DFT results

EAM (force field) gives Co₃PdNi₄ (C2/m, #12) a mean atomic volume of 11.6 A^3/atom. r²SCAN gives La₂Ni₄Ga₃Al (P4̄m2, #115) a mean atomic volume of 17.4 A^3/atom. r²SCAN+rVV10 gives PdIBr₄ (P1̄, #2) a mean atomic volume of 33.0 A^3/atom. r²SCAN+U gives MgCo₂SbO₆ (R3, #146) a mean atomic volume of 10.3 A^3/atom. r²SCAN gives CsRbTlAlS₄ (C2, #5) a mean atomic volume of 32.4 A^3/atom. r²SCAN predicts that Fe₂Ni₃Ir₅ (C2/m, #12) has a mean atomic volume of 12.8 A^3/atom. r²SCAN+rVV10 gives AcI₂Br (Cmcm, #63) a mean atomic volume of 39.4 A^3/atom. r²SCAN+rVV10 gives BiTaSe₄ (P1̄, #2) a mean atomic volume of 26.9 A^3/atom. r²SCAN predicts that PmBi₂PuO₈ (C2/m, #12) has a mean atomic volume of 16.8 A^3/atom. PET-OMAD-S (machine-learned potential) gives BaCa₂Sb₂ (P3̄m1, #164) a mean atomic volume of 37.6 A^3/atom. PBEsol gives Pd₇ZnSb₂As₂ (I4/mmm, #139) a mean atomic volume of 18.4 A^3/atom. PBEsol gives HfZr₃Ti₃Ga (P3m1, #156) a mean atomic volume of 19.1 A^3/atom. HSE06+D3 gives Bi₁₅Po₂O₁₆Cl₁₅ (P4mm, #99) a mean atomic volume of 18.4 A^3/atom. r²SCAN predicts that CsRb₂GdF₆ (C2/m, #12) has a mean atomic volume of 22.9 A^3/atom. r²SCAN+rVV10 gives PbZn₃S₄ (I4̄2m, #121) a mean atomic volume of 22.5 A^3/atom. MACE-MPA-0 (machine-learned potential) gives Ti₂CrIr₂CuGa₂ (P4̄m2, #115) a mean atomic volume of 14.2 A^3/atom. r²SCAN+rVV10 predicts that ScTlPo₂ (R3̄m, #166) has a mean atomic volume of 33.2 A^3/atom. r²SCAN+rVV10 gives CsRbGeOS₂ (C2/m, #12) a mean atomic volume of 29.2 A^3/atom. r²SCAN predicts that Cr₂RuN (R3m, #160) has a mean atomic volume of 10.9 A^3/atom. r²SCAN predicts that BaAgScS₃ (P2₁/m, #11) has a mean atomic volume of 23.3 A^3/atom. r²SCAN predicts that Ag₂Au₉Zn (P4/mmm, #123) has a mean atomic volume of 17.2 A^3/atom. PBEsol gives Mg₂AlSn (I4/mmm, #139) a mean atomic volume of 20.9 A^3/atom. HSE06 predicts that AgZn₂ScO₄ (P3̄m1, #164) has a mean atomic volume of 12.9 A^3/atom. r²SCAN gives BiCd₂O₂(AsO₄) (Cmc2₁, #36) a mean atomic volume of 14.2 A^3/atom.